Simulation summary

Q: What does r2SCAN give for Ba2NiPdN (P4/mmm)?
A: The bulk resistivity times mean free path along the axis where the product is largest is 70.3 ×10⁻¹⁶ Ω m².

Q: What does r2SCAN give for BaPt3Ag2 (P6/mmm)?
A: The bulk resistivity times mean free path along the axis where the product is largest is 28.4 ×10⁻¹⁶ Ω m².

Task: estimate the r2SCAN result for In$_5$Mg$_6$Sn (Cmmm, no. 65).
Answer: bulk resistivity times mean free path along the axis where the product is largest 11.0 ×10⁻¹⁶ Ω m²

Task: estimate the r2SCAN result for Pt$_8$VW$_2$ (C2/m, no. 12).
Answer: bulk resistivity times mean free path along the axis where the product is largest 25.8 ×10⁻¹⁶ Ω m²